[r2SCAN] Ga4RhSr (space group Pmma) (remark: metallic, and in good metals electrons carry most of the heat): electronic thermal conductivity from the Wiedemann–Franz law at 300 K = 22 W m⁻¹ K⁻¹, B/G = 1.81, longitudinal elastic wave velocity (v_l) = 4.18 km s⁻¹, shear-wave speed c_s = 2.35 km s⁻¹, mean sound velocity v_m = 2.62 km s⁻¹, Debye temperature = 290 K, minimum phonon thermal conductivity = 0.69 W m⁻¹ K⁻¹